{"compound": "CsRbFe2Cl8", "space_group": "No. 12", "method": "r2SCAN+U+rVV10", "net magnetic moment per f.u. [μ_B]": 0.00}
{"compound": "TlAs", "space_group": "No. 129", "method": "r2SCAN+rVV10", "net moment per formula unit [μB]": 0.00}
{"compound": "ZnHfN2", "space_group": "P3m1", "method": "r2SCANh", "net moment per formula unit [μB]": 0.00}
{"compound": "BiMnO3", "space_group": "No. 160", "method": "PBE", "net magnetic moment [μB per formula unit]": 4.0}